First-principles data

DFT-r2SCAN gives Ba3YSb2O9 (space group P-3m1) (remark: metallic, and in good metals electrons carry most of the heat) a ratio of bulk modulus to shear modulus of 1.67, a longitudinal sound velocity of 6.17 km s⁻¹, a sound velocity vT (shear mode) of 3.56 km s⁻¹, an average sound velocity of 3.95 km s⁻¹, a θD of 476 K and a minimum lattice thermal conductivity κ_min of 1.2 W/mK. DFT-r2SCAN gives Y2Pt4AgAl3 (space group P-4m2) (remark: metallic, and in good metals electrons carry most of the heat) a ratio of bulk modulus to shear modulus of 4.16, a longitudinal sound velocity of 4.17 km s⁻¹, a sound velocity vT (shear mode) of 1.78 km s⁻¹, an average sound velocity of 2.01 km s⁻¹, a θD of 226 K and a minimum lattice thermal conductivity κ_min of 0.61 W/mK. DFT-r2SCAN predicts that MgHf2Zr3N6 (space group C2/m) (remark: metallic, and in good metals electrons carry most of the heat) has a ratio of bulk modulus to shear modulus of 1.47, a longitudinal sound velocity of 7.37 km s⁻¹, a sound velocity vT (shear mode) of 4.40 km s⁻¹, an average sound velocity of 4.87 km s⁻¹, a θD of 640 K and a minimum lattice thermal conductivity κ_min of 1.8 W/mK. DFT-r2SCAN predicts that Ba2Sr3Al5Sn (space group P-6m2) (remark: metallic, and in good metals electrons carry most of the heat) has a ratio of bulk modulus to shear modulus of 1.52, a longitudinal sound velocity of 4.15 km s⁻¹, a sound velocity vT (shear mode) of 2.46 km s⁻¹, an average sound velocity of 2.72 km s⁻¹, a θD of 260 K and a minimum lattice thermal conductivity κ_min of 0.52 W/mK. DFT-r2SCAN gives TaNbC (space group P3m1) (remark: metallic, and in good metals electrons carry most of the heat) a ratio of bulk modulus to shear modulus of 1.94, a longitudinal sound velocity of 6.13 km s⁻¹, a sound velocity vT (shear mode) of 3.39 km s⁻¹, an average sound velocity of 3.78 km s⁻¹, a θD of 467 K and a minimum lattice thermal conductivity κ_min of 1.2 W/mK. DFT-r2SCAN predicts that Sc2NiB6 (space group Pbam) (remark: metallic, and in good metals electrons carry most of the heat) has a ratio of bulk modulus to shear modulus of 1.22, a longitudinal sound velocity of 10.1 km s⁻¹, a sound velocity vT (shear mode) of 6.31 km s⁻¹, an average sound velocity of 6.95 km s⁻¹, a θD of 989 K and a minimum lattice thermal conductivity κ_min of 2.9 W/mK. DFT-r2SCAN gives Ti3Zn2Ga (space group Cmmm) (remark: metallic, and in good metals electrons carry most of the heat) a ratio of bulk modulus to shear modulus of 1.80, a longitudinal sound velocity of 5.77 km s⁻¹, a sound velocity vT (shear mode) of 3.26 km s⁻¹, an average sound velocity of 3.63 km s⁻¹, a θD of 433 K and a minimum lattice thermal conductivity κ_min of 1.1 W/mK. DFT-r2SCAN gives SrMgF4 (space group Cmcm) a ratio of bulk modulus to shear modulus of 1.71, a longitudinal sound velocity of 5.20 km s⁻¹, a sound velocity vT (shear mode) of 2.98 km s⁻¹, an average sound velocity of 3.31 km s⁻¹, a θD of 414 K and a minimum lattice thermal conductivity κ_min of 1.1 W/mK. DFT-r2SCAN predicts that Rh4PdPt5 (space group P4/mmm) (remark: metallic, and in good metals electrons carry most of the heat) has a ratio of bulk modulus to shear modulus of 2.34, a longitudinal sound velocity of 4.77 km s⁻¹, a sound velocity vT (shear mode) of 2.49 km s⁻¹, an average sound velocity of 2.78 km s⁻¹, a θD of 338 K and a minimum lattice thermal conductivity κ_min of 0.90 W/mK. r2SCAN+U gives Co3Se4O10Cl2 (space group C2/m) a ratio of bulk modulus to shear modulus of 1.78, a longitudinal sound velocity of 4.24 km s⁻¹, a sound velocity vT (shear mode) of 2.40 km s⁻¹, an average sound velocity of 2.67 km s⁻¹, a θD of 323 K and a minimum lattice thermal conductivity κ_min of 0.83 W/mK. DFT-r2SCAN predicts that Mg2AgIn (space group P4/mmm) (remark: metallic, and in good metals electrons carry most of the heat) has a ratio of bulk modulus to shear modulus of 3.98, a longitudinal sound velocity of 3.62 km s⁻¹, a sound velocity vT (shear mode) of 1.57 km s⁻¹, an average sound velocity of 1.77 km s⁻¹, a θD of 194 K and a minimum lattice thermal conductivity κ_min of 0.51 W/mK. DFT-r2SCAN predicts that TiRu5Ga4 (space group P4/mmm) (remark: metallic, and in good metals electrons carry most of the heat) has a ratio of bulk modulus to shear modulus of 2.12, a longitudinal sound velocity of 6.04 km s⁻¹, a sound velocity vT (shear mode) of 3.25 km s⁻¹, an average sound velocity of 3.63 km s⁻¹, a θD of 452 K and a minimum lattice thermal conductivity κ_min of 1.2 W/mK. DFT-r2SCAN predicts that Ta5CrFe4 (space group P4/mmm) (remark: metallic, and in good metals electrons carry most of the heat) has a ratio of bulk modulus to shear modulus of 2.41, a longitudinal sound velocity of 4.94 km s⁻¹, a sound velocity vT (shear mode) of 2.55 km s⁻¹, an average sound velocity of 2.86 km s⁻¹, a θD of 350 K and a minimum lattice thermal conductivity κ_min of 0.94 W/mK. DFT-r2SCAN predicts that CaAuZn2Ga (space group Imm2) (remark: metallic, and in good metals electrons carry most of the heat) has a ratio of bulk modulus to shear modulus of 3.49, a longitudinal sound velocity of 3.66 km s⁻¹, a sound velocity vT (shear mode) of 1.67 km s⁻¹, an average sound velocity of 1.88 km s⁻¹, a θD of 208 K and a minimum lattice thermal conductivity κ_min of 0.54 W/mK. DFT-r2SCAN predicts that Ba2Ag (space group C2/m) (remark: metallic, and in good metals electrons carry most of the heat) has a ratio of bulk modulus to shear modulus of 1.74, a longitudinal sound velocity of 2.25 km s⁻¹, a sound velocity vT (shear mode) of 1.28 km s⁻¹, an average sound velocity of 1.43 km s⁻¹, a θD of 118 K and a minimum lattice thermal conductivity κ_min of 0.21 W/mK. DFT-r2SCAN predicts that Ti6PdN (space group P-1) (remark: metallic, and in good metals electrons carry most of the heat) has a ratio of bulk modulus to shear modulus of 2.24, a longitudinal sound velocity of 6.26 km s⁻¹, a sound velocity vT (shear mode) of 3.31 km s⁻¹, an average sound velocity of 3.70 km s⁻¹, a θD of 446 K and a minimum lattice thermal conductivity κ_min of 1.2 W/mK. r2SCAN+rVV10 predicts that C12H16CdK2N12O16 (space group C2/m) has a ratio of bulk modulus to shear modulus of 3.37, a longitudinal sound velocity of 4.44 km s⁻¹, a sound velocity vT (shear mode) of 2.05 km s⁻¹, an average sound velocity of 2.30 km s⁻¹, a θD of 322 K and a minimum lattice thermal conductivity κ_min of 1.0 W/mK. r2SCAN+U predicts that Sr2Pb2CuFeO6 (space group Pnc2) has a ratio of bulk modulus to shear modulus of 2.40, a longitudinal sound velocity of 4.26 km s⁻¹, a sound velocity vT (shear mode) of 2.21 km s⁻¹, an average sound velocity of 2.47 km s⁻¹, a θD of 295 K and a minimum lattice thermal conductivity κ_min of 0.77 W/mK. DFT-r2SCAN predicts that Ti3Te (space group I-4) (remark: metallic, and in good metals electrons carry most of the heat) has a ratio of bulk modulus to shear modulus of 2.78, a longitudinal sound velocity of 5.31 km s⁻¹, a sound velocity vT (shear mode) of 2.62 km s⁻¹, an average sound velocity of 2.94 km s⁻¹, a θD of 331 K and a minimum lattice thermal conductivity κ_min of 0.84 W/mK. DFT-r2SCAN gives Tm6Ni2Sn (space group Immm) (remark: metallic, and in good metals electrons carry most of the heat) a ratio of bulk modulus to shear modulus of 2.18, a longitudinal sound velocity of 3.34 km s⁻¹, a sound velocity vT (shear mode) of 1.78 km s⁻¹, an average sound velocity of 1.99 km s⁻¹, a θD of 205 K and a minimum lattice thermal conductivity κ_min of 0.46 W/mK. DFT-r2SCAN predicts that TiWCo4 (space group F-43m) (remark: metallic, and in good metals electrons carry most of the heat) has a ratio of bulk modulus to shear modulus of 2.29, a longitudinal sound velocity of 5.81 km s⁻¹, a sound velocity vT (shear mode) of 3.05 km s⁻¹, an average sound velocity of 3.41 km s⁻¹, a θD of 440 K and a minimum lattice thermal conductivity κ_min of 1.2 W/mK. r2SCAN+U predicts that LaMn3Sc4O12 (space group Im-3) has a ratio of bulk modulus to shear modulus of 1.97, a longitudinal sound velocity of 8.04 km s⁻¹, a sound velocity vT (shear mode) of 4.43 km s⁻¹, an average sound velocity of 4.93 km s⁻¹, a θD of 651 K and a minimum lattice thermal conductivity κ_min of 1.8 W/mK. DFT-r2SCAN gives Hf3RhC (space group Cmcm) (remark: metallic, and in good metals electrons carry most of the heat) a ratio of bulk modulus to shear modulus of 2.62, a longitudinal sound velocity of 4.51 km s⁻¹, a sound velocity vT (shear mode) of 2.27 km s⁻¹, an average sound velocity of 2.54 km s⁻¹, a θD of 296 K and a minimum lattice thermal conductivity κ_min of 0.77 W/mK. DFT-r2SCAN predicts that Li6Ho(BO3)3 (space group P2_1/c) has a ratio of bulk modulus to shear modulus of 1.93, a longitudinal sound velocity of 6.51 km s⁻¹, a sound velocity vT (shear mode) of 3.60 km s⁻¹, an average sound velocity of 4.01 km s⁻¹, a θD of 559 K and a minimum lattice thermal conductivity κ_min of 1.7 W/mK. DFT-r2SCAN gives HfPd4Al3 (space group R-3m) (remark: metallic, and in good metals electrons carry most of the heat) a ratio of bulk modulus to shear modulus of 4.53, a longitudinal sound velocity of 4.83 km s⁻¹, a sound velocity vT (shear mode) of 1.99 km s⁻¹, an average sound velocity of 2.26 km s⁻¹, a θD of 271 K and a minimum lattice thermal conductivity κ_min of 0.80 W/mK. DFT-r2SCAN predicts that Sc3Au2In3 (space group P-62m) (remark: metallic, and in good metals electrons carry most of the heat) has a ratio of bulk modulus to shear modulus of 2.07, a longitudinal sound velocity of 4.15 km s⁻¹, a sound velocity vT (shear mode) of 2.25 km s⁻¹, an average sound velocity of 2.51 km s⁻¹, a θD of 271 K and a minimum lattice thermal conductivity κ_min of 0.63 W/mK. r2SCAN+U predicts that Ba2Zn2Ga2Cr7Sn2O22 (space group P-3m1) (remark: metallic, and in good metals electrons carry most of the heat) has a ratio of bulk modulus to shear modulus of 2.03, a longitudinal sound velocity of 6.54 km s⁻¹, a sound velocity vT (shear mode) of 3.57 km s⁻¹, an average sound velocity of 3.98 km s⁻¹, a θD of 525 K and a minimum lattice thermal conductivity κ_min of 1.5 W/mK. r2SCAN+U+rVV10 predicts that MnBC5O5Cl2 (space group Fdd2) has a ratio of bulk modulus to shear modulus of 2.77, a longitudinal sound velocity of 2.82 km s⁻¹, a sound velocity vT (shear mode) of 1.39 km s⁻¹, an average sound velocity of 1.56 km s⁻¹, a θD of 184 K and a minimum lattice thermal conductivity κ_min of 0.49 W/mK. DFT-r2SCAN predicts that KNaSi2O5 (space group P2_1/c) has a ratio of bulk modulus to shear modulus of 1.63, a longitudinal sound velocity of 5.52 km s⁻¹, a sound velocity vT (shear mode) of 3.21 km s⁻¹, an average sound velocity of 3.56 km s⁻¹, a θD of 444 K and a minimum lattice thermal conductivity κ_min of 1.2 W/mK. DFT-r2SCAN predicts that Ti4C2SbS (space group P-6m2) (remark: metallic, and in good metals electrons carry most of the heat) has a ratio of bulk modulus to shear modulus of 1.75, a longitudinal sound velocity of 7.17 km s⁻¹, a sound velocity vT (shear mode) of 4.08 km s⁻¹, an average sound velocity of 4.54 km s⁻¹, a θD of 565 K and a minimum lattice thermal conductivity κ_min of 1.5 W/mK. r2SCAN+U gives NiCoGaO4 (space group P4_122) a ratio of bulk modulus to shear modulus of 2.23, a longitudinal sound velocity of 7.36 km s⁻¹, a sound velocity vT (shear mode) of 3.90 km s⁻¹, an average sound velocity of 4.36 km s⁻¹, a θD of 609 K and a minimum lattice thermal conductivity κ_min of 1.9 W/mK. DFT-r2SCAN gives CaCo2AsN (space group Cmcm) (remark: metallic, and in good metals electrons carry most of the heat) a ratio of bulk modulus to shear modulus of 1.68, a longitudinal sound velocity of 5.78 km s⁻¹, a sound velocity vT (shear mode) of 3.33 km s⁻¹, an average sound velocity of 3.70 km s⁻¹, a θD of 461 K and a minimum lattice thermal conductivity κ_min of 1.2 W/mK.